Computed values

2H-lead diiodide was studied in CHGNet 0.3.0+D3(BJ) (machine-learned potential) (remark: doubtful: it relaxed to a cell whose proportions differ from the given one's by over 8%), where its conventional cell volume equals 125.8 Å³, its number of formula units Z equals 1 and its volume per atom equals 41.93 Å³.
KFeIO6 in P312 was studied in r2SCAN+U, where its cell volume equals 135.5 Å³ and its number of formula units Z equals 1.
Within DFT-r2SCAN, Bi2In13Se21 in R-3 is found to have a unit cell volume (hexagonal axes) of 3258 Å³, a number of formula units Z of 3 and a volume per atom of 30.17 Å³.
RbMg4Sn3 in P4/mmm was studied in DFT-r2SCAN, where its cell volume (Z = 1) equals 228.2 Å³.
ZrNbSi in P3m1 was studied in MACE-MPA-0 (machine-learned potential), where its unit cell volume equals 58.34 Å³ and its number of formula units Z equals 1.
Ca4GaTaO8 in Cmmm was studied in DFT-r2SCAN, where its unit-cell volume equals 358.8 Å³, its number of atoms in the cell equals 28 and its volume per atom equals 12.81 Å³.
Within SevenNet-l3i5 (machine-learned potential), Cd2Sn2AsSb3 in C2 is found to have a cell volume of 552.7 Å³ and a number of formula units Z of 2.
CoNbMo2O10 in P4mm was studied in PET-OMat-S (machine-learned potential), where its volume of the unit cell equals 204.4 Å³ and its number of atoms in the cell equals 14.
GaB2 in P6/mmm was studied in DFT-HSE06, where its unit-cell volume equals 28.01 Å³ and its number of atoms in the cell equals 3.
Te20O41 in P1 was studied in DFT-r2SCAN, where its cell volume V equals 972.9 Å³, its number of atoms in the cell equals 61 and its volume per atom equals 15.95 Å³.
Within DFT-PBEsol, SrCO3 (strontium carbonate) in R32 is found to have a volume of the unit cell (hexagonal axes) of 215.3 Å³ and a number of formula units Z of 3.
Within MS-B86bl, Ta3Pd in Pm-3n is found to have a unit-cell volume (Z = 2) of 136.4 Å³.
Within DFT-PBEsol, Ga4AsSb3 in P3m1 is found to have a cell volume V (8 atoms) of 216.3 Å³.
Within DFT-r2SCAN, NbAuGa in P-6m2 is found to have a conventional cell volume of 50.14 Å³ and a number of atoms in the cell of 3.
Within DFT-r2SCAN, RbNiSbF6 in P3 is found to have a conventional cell volume of 153.2 Å³, a number of formula units Z of 1 and a volume per atom of 17.02 Å³.
Within DFT-r2SCAN, LiI in P63mc is found to have a cell volume V of 133.2 Å³ and a number of atoms in the cell of 4.